compound	space group	method	mean plasma energy ħω_p [eV]
AgY	No. 63	r2SCAN+rVV10, from the Fermi surface	3.60